Computed values

cubic V-Cr-Mn-Al compound VCrMnAl [#216] by r2SCAN => V atomic magnetic moment μ(V) -1.59 Bohr magnetons, Cr atomic magnetic moment μ(Cr) 2.22 Bohr magnetons, Mn atomic magnetic moment μ(Mn) 2.53 Bohr magnetons, Al atomic magnetic moment μ(Al) -0.04 Bohr magnetons
cubic rubidium vanadium chloride Rb6VCl8 [#225] by r2SCAN+U+rVV10 => V atomic magnetic moment μ(V) 2.56 Bohr magnetons